Computed values

PBEsol gives GaIr2Mn (No. 123) (↑↑↓) a DOS within ~0.4 eV of E_F of 0.501 states/eV per atom, a spin polarisation of the electronic states near the Fermi level of 22.18 %, a highest spin moment of any atom of 3.406 μB and an energy relative to the ferromagnetically initialized state of 23.97 meV per Mn atom.
SG4 gives a copper-for-zinc substitution (CuZn) in Al3Sc2Zn (No. 194) (site fraction 1/6) a DOS within ~0.4 eV of E_F of 0.707 states/eV per atom.
HISS predicts that a neutral missing germanium atom (VGe) in CoGe2RuSr (No. 119) (supercell size: 25 atoms) has a DOS within ~0.4 eV of E_F of 0.277 states/eV per atom.
r2SCAN gives Hf3Ni4Si4 (No. 71) a DOS within ~0.4 eV of E_F of 0.345 states/eV per atom.